Simulation summary

* Ta<sub>3</sub>V<sub>3</sub>Se<sub>4</sub> (Amm2): rVV10 volume of the conventional unit cell 373.9 Å³, number of formula units Z 2, volume per atom 18.70 Å³
* SrCaP<sub>2</sub>O<sub>7</sub> (C2): r2SCAN volume of the conventional unit cell (Z = 2) 303.2 Å³
* LiHf3Al2 (Fd-3m): r2SCAN unit cell volume 1778 Å³, number of formula units Z 16
* YRu<sub>2</sub>P<sub>2</sub> (I4/mmm): PET-OMat-S (machine-learned potential) cell volume V (Z = 2) 157.0 Å³
* CoRu<sub>7</sub> (Fm-3m): r2SCAN volume of the conventional unit cell (32 atoms) 421.4 Å³
* Ho5Co4Si14 (P21/c): r2SCAN cell volume 732.3 Å³, number of atoms in the cell 46
* InBN2 (P-4m2): PET-OMat-S (machine-learned potential) conventional cell volume (Z = 1) 40.81 Å³
* LaAgAl<sub>6</sub> (P4/mmm): r2SCAN cell volume V (8 atoms) 162.7 Å³, volume per atom 20.34 Å³